DFT results

Ca₂AsH(0 0 1) (P4/nmm, No. 129), 8.1 Å film / HSE06 / computed smallest direct gap 2.057 eV
SrTi(AsO₄)₂ (P-3, No. 147) / r2SCAN / energy above hull 49 meV/atom / cohesive energy 5.15 eV/atom / density 4.24 g/cm³